Within HSE06, Ga2Al2P3Sb (Cmm2) is found to have a calculated band gap of 1.19 eV. CaCo2(PO4)2 (P-1) was studied in HSE06, where its calculated band gap equals 4.83 eV. Within HSE06, CaBiTeO6 (P-31c) is found to have a calculated band gap of 0.40 eV. MgLaCuAu (R3m) (on the lattice of MgLaPtAu) was studied in HSE06, where its calculated band gap equals 0.00 eV.